Calculations on CrCuSe3Sr (P2_1/m) with r²SCAN yield an electric field gradient V_zz at Sr of 2.27 ×10²¹ V/m², a Sr quadrupolar asymmetry parameter η_Q of 0.71, a Sr quadrupolar coupling constant C_Q (absolute value) of 16.8 MHz, a highest nuclear quadrupole resonance frequency of strontium of 2.67 MHz, an electric field gradient V_zz at Cu of -1.01 ×10²¹ V/m² and a Cu quadrupolar asymmetry parameter η_Q of 0.84.

With r²SCAN, we obtain for Ga2Pt7Sr3 (R-3m) an electric field gradient V_zz at Ga of -8.09 ×10²¹ V/m², a Ga quadrupolar asymmetry parameter η_Q of 0.00, a Ga quadrupolar coupling constant C_Q (absolute value) of 33.4 MHz and a highest nuclear quadrupole resonance frequency of gallium of 16.7 MHz.

With r2SCAN+U, we obtain for Ca4CoNi3O24Si8 (P2) an electric field gradient V_zz at Co of 10.1 ×10²¹ V/m², a Co quadrupolar asymmetry parameter η_Q of 0.47, a Co quadrupolar coupling constant C_Q (absolute value) of 103 MHz and a highest nuclear quadrupole resonance frequency of cobalt of 21.5 MHz.

Calculations on LaMg2Sb2 (P-3m1) with r2SCAN+rVV10 yield an electric field gradient V_zz at La of -0.16 ×10²¹ V/m², a La quadrupolar asymmetry parameter η_Q of 0.00, a La quadrupolar coupling constant C_Q (absolute value) of 0.780 MHz, a highest nuclear quadrupole resonance frequency of lanthanum of 0.167 MHz, an electric field gradient V_zz at Mg of -0.05 ×10²¹ V/m² and a Mg quadrupolar asymmetry parameter η_Q of 0.00.

Calculations on C10H12ClNO3 (P21) with r2SCAN+rVV10 yield an electric field gradient V_zz at N of -8.36 ×10²¹ V/m², a N quadrupolar asymmetry parameter η_Q of 0.10, a N quadrupolar coupling constant C_Q (absolute value) of 4.13 MHz, a highest nuclear quadrupole resonance frequency of nitrogen of 3.20 MHz, an electric field gradient V_zz at Cl of 34.4 ×10²¹ V/m² and a Cl quadrupolar asymmetry parameter η_Q of 0.19.

Calculations on BaSnO3 (P21/c) with r²SCAN yield an electric field gradient V_zz at Ba of 8.35 ×10²¹ V/m², a Ba quadrupolar asymmetry parameter η_Q of 0.91, a Ba quadrupolar coupling constant C_Q (absolute value) of 47.7 MHz, a highest nuclear quadrupole resonance frequency of barium of 26.9 MHz, an electric field gradient V_zz at Sn of -15.5 ×10²¹ V/m² and a Sn quadrupolar asymmetry parameter η_Q of 0.91.

Calculations on Al2Ca2Cu3 (C2/m) with r²SCAN yield an electric field gradient V_zz at Ca of -2.80 ×10²¹ V/m², a Ca quadrupolar asymmetry parameter η_Q of 0.83, a Ca quadrupolar coupling constant C_Q (absolute value) of 2.76 MHz, a highest nuclear quadrupole resonance frequency of calcium of 0.548 MHz, an electric field gradient V_zz at Al of 1.85 ×10²¹ V/m² and an Al quadrupolar asymmetry parameter η_Q of 0.76.

Calculations on CeFr2I6Na (Fm-3m) with r2SCAN+U yield an electric field gradient V_zz at Fr of 0.00 ×10²¹ V/m², an electric field gradient V_zz at Na of 0.00 ×10²¹ V/m², an electric field gradient V_zz at Ce of 0.00 ×10²¹ V/m², an electric field gradient V_zz at I of 10.5 ×10²¹ V/m², an I quadrupolar asymmetry parameter η_Q of 0.00 and an I quadrupolar coupling constant C_Q (absolute value) of 175 MHz.

Calculations on Cs4S4Si (P4_2/nmc) with r2SCAN+rVV10 yield an electric field gradient V_zz at Cs of 6.38 ×10²¹ V/m², a Cs quadrupolar asymmetry parameter η_Q of 0.66, a Cs quadrupolar coupling constant C_Q (absolute value) of 0.529 MHz, a highest nuclear quadrupole resonance frequency of cesium of 0.108 MHz, an electric field gradient V_zz at Si of 0.41 ×10²¹ V/m² and a Si quadrupolar asymmetry parameter η_Q of 0.00.

Calculations on N3Ti4Zn3Zr2 (C2/c) with r²SCAN yield an electric field gradient V_zz at Zr of 4.52 ×10²¹ V/m², a Zr quadrupolar asymmetry parameter η_Q of 0.33, a Zr quadrupolar coupling constant C_Q (absolute value) of 19.2 MHz and a highest nuclear quadrupole resonance frequency of zirconium of 5.65 MHz.

With r²SCAN, we obtain for Ba2CuAu4Ga3 (P-4m2) an electric field gradient V_zz at Ba of 1.89 ×10²¹ V/m², a Ba quadrupolar asymmetry parameter η_Q of 0.83, a Ba quadrupolar coupling constant C_Q (absolute value) of 10.8 MHz, a highest nuclear quadrupole resonance frequency of barium of 5.98 MHz, an electric field gradient V_zz at Cu of 2.68 ×10²¹ V/m² and a Cu quadrupolar asymmetry parameter η_Q of 0.00.

With r²SCAN, we obtain for BaRh2Al5 (Immm) an electric field gradient V_zz at Ba of 9.17 ×10²¹ V/m², a Ba quadrupolar asymmetry parameter η_Q of 0.61, a Ba quadrupolar coupling constant C_Q (absolute value) of 52.3 MHz, a highest nuclear quadrupole resonance frequency of barium of 27.7 MHz, an electric field gradient V_zz at Rh of -1.34 ×10²¹ V/m² and a Rh quadrupolar asymmetry parameter η_Q of 0.53.

With r²SCAN, we obtain for Mg2AgAuGa (P21/m) an electric field gradient V_zz at Ag of 7.16 ×10²¹ V/m², an Ag quadrupolar asymmetry parameter η_Q of 0.36, an electric field gradient V_zz at Ga of 5.98 ×10²¹ V/m², a Ga quadrupolar asymmetry parameter η_Q of 0.25, a Ga quadrupolar coupling constant C_Q (absolute value) of 24.7 MHz and a highest nuclear quadrupole resonance frequency of gallium of 12.5 MHz.

Calculations on CaAu2Al3 (C2/m) with r²SCAN yield an electric field gradient V_zz at Ca of 1.85 ×10²¹ V/m², a Ca quadrupolar asymmetry parameter η_Q of 0.05, a Ca quadrupolar coupling constant C_Q (absolute value) of 1.82 MHz and a highest nuclear quadrupole resonance frequency of calcium of 0.391 MHz.

With r²SCAN, we obtain for Ga2Ge3La3 (Cmcm) an electric field gradient V_zz at Ga of 4.15 ×10²¹ V/m², a Ga quadrupolar asymmetry parameter η_Q of 0.68, a Ga quadrupolar coupling constant C_Q (absolute value) of 17.2 MHz and a highest nuclear quadrupole resonance frequency of gallium of 9.21 MHz.

With r²SCAN, we obtain for Cr2FeS3Se (Cm) an electric field gradient V_zz at Fe of -1.96 ×10²¹ V/m², a Fe quadrupolar asymmetry parameter η_Q of 0.93, an electric field gradient V_zz at Se of -3.42 ×10²¹ V/m² and a Se quadrupolar asymmetry parameter η_Q of 0.65.

Calculations on GdIO4W (C2/m) with r²SCAN yield an electric field gradient V_zz at I of 15.8 ×10²¹ V/m², an I quadrupolar asymmetry parameter η_Q of 0.10, an I quadrupolar coupling constant C_Q (absolute value) of 263 MHz and a highest nuclear quadrupole resonance frequency of iodine of 78.7 MHz.

Calculations on I8InRb3Tl4 (R-3m) with r2SCAN+rVV10 yield an electric field gradient V_zz at Rb of 0.48 ×10²¹ V/m², a Rb quadrupolar asymmetry parameter η_Q of 0.86, a Rb quadrupolar coupling constant C_Q (absolute value) of 1.55 MHz, a highest nuclear quadrupole resonance frequency of rubidium of 0.868 MHz, an electric field gradient V_zz at In of -0.42 ×10²¹ V/m² and an In quadrupolar asymmetry parameter η_Q of 0.00.

With r²SCAN, we obtain for Y4C2TeS (P-6m2) an electric field gradient V_zz at C of 0.34 ×10²¹ V/m², a C quadrupolar asymmetry parameter η_Q of 0.00, an electric field gradient V_zz at Te of 10.0 ×10²¹ V/m², a Te quadrupolar asymmetry parameter η_Q of 0.00, an electric field gradient V_zz at S of 1.00 ×10²¹ V/m² and a S quadrupolar asymmetry parameter η_Q of 0.00.

Calculations on laurionite-type BrHOPb with r²SCAN yield an electric field gradient V_zz at H of 4.31 ×10²¹ V/m², a H quadrupolar asymmetry parameter η_Q of 0.01, a H quadrupolar coupling constant C_Q (absolute value) of 0.298 MHz, a highest nuclear quadrupole resonance frequency of hydrogen of 0.224 MHz, an electric field gradient V_zz at Br of 4.75 ×10²¹ V/m² and a Br quadrupolar asymmetry parameter η_Q of 0.29.

Calculations on AgF12V2 (P-1) with r2SCAN+rVV10 yield an electric field gradient V_zz at Ag of -20.0 ×10²¹ V/m², an Ag quadrupolar asymmetry parameter η_Q of 0.10, an electric field gradient V_zz at V of -3.91 ×10²¹ V/m², a V quadrupolar asymmetry parameter η_Q of 0.28, a V quadrupolar coupling constant C_Q (absolute value) of 4.91 MHz and a highest nuclear quadrupole resonance frequency of vanadium of 1.04 MHz.

With r²SCAN, we obtain for Ra2GdTaO6 (Fm-3m) an electric field gradient V_zz at Ra of 0.00 ×10²¹ V/m², an electric field gradient V_zz at Gd of 0.00 ×10²¹ V/m², an electric field gradient V_zz at Ta of 0.00 ×10²¹ V/m², an electric field gradient V_zz at O of -0.39 ×10²¹ V/m², an O quadrupolar asymmetry parameter η_Q of 0.00 and an O quadrupolar coupling constant C_Q (absolute value) of 0.241 MHz.

Calculations on BrHgInS (P3m1) with r2SCAN+rVV10 yield an electric field gradient V_zz at In of -10.2 ×10²¹ V/m², an In quadrupolar asymmetry parameter η_Q of 0.00, an In quadrupolar coupling constant C_Q (absolute value) of 190 MHz, a highest nuclear quadrupole resonance frequency of indium of 31.7 MHz, an electric field gradient V_zz at S of -5.46 ×10²¹ V/m² and a S quadrupolar asymmetry parameter η_Q of 0.00.

Calculations on Y2Ti2O7 (C2/m) with r²SCAN yield an electric field gradient V_zz at Y of 5.83 ×10²¹ V/m², an Y quadrupolar asymmetry parameter η_Q of 0.95, an electric field gradient V_zz at Ti of 3.07 ×10²¹ V/m², a Ti quadrupolar asymmetry parameter η_Q of 0.33, a Ti quadrupolar coupling constant C_Q (absolute value) of 18.4 MHz and a highest nuclear quadrupole resonance frequency of titanium of 3.89 MHz.